With r2SCAN, we obtain for rhombohedral cadmium sulphide (CdS) (R3m) a unit-cell volume (hexagonal axes) of 764.0 Å³ and a number of formula units Z of 15.
Calculations on Cu8Ti3 (C2/m) with PBEsol yield a unit-cell volume of 277.4 Å³ and a number of atoms in the cell of 22.
Calculations on Cu3Au-type PtCu3 with PBE yield a unit-cell volume (4 atoms) of 52.01 Å³ and a volume per atom of 13.00 Å³.
Calculations on triclinic C22H24Te4 (P-1) with SevenNet-l3i5+D3(BJ) (machine-learned potential) yield a unit-cell volume (100 atoms) of 1095 Å³.
With PBEsol, we obtain for Cu4InGa3O8 (P-3m1) a unit-cell volume (16 atoms) of 185.7 Å³.
Calculations on triclinic La2MgSi3O10 (P-1) with r2SCAN yield a unit-cell volume (16 atoms) of 185.8 Å³.
Calculations on Ga2Al5As2Sb5 (R3m) with r2SCAN yield a unit-cell volume (hexagonal axes, 42 atoms) of 1152 Å³.
With HSE06, we obtain for monoclinic Al2BNAsP (Cm) a unit-cell volume (12 atoms) of 173.6 Å³.